PET-OMAD-S (machine-learned potential) run on ZrRhAl5 (space group P4/mmm) finished: single-crystal elastic constant C44 = 68.58 GPa, Poisson's ratio (Voigt–Reuss–Hill average) = 0.247, aggregate compressional wave velocity VP = 6.504 km/s, S-wave velocity of the polycrystalline material = 3.768 km/s, Debye characteristic temperature from elastic data = 487.7 K
EAM (force field) run on tetragonal Ti-Au compound TiAu₈ (space group I4/mmm) finished: single-crystal elastic constant C44 = 41.07 GPa, Poisson's ratio (Voigt–Reuss–Hill average) = 0.420, aggregate compressional wave velocity VP = 3.315 km/s, S-wave velocity of the polycrystalline material = 1.228 km/s, Debye characteristic temperature from elastic data = 160.7 K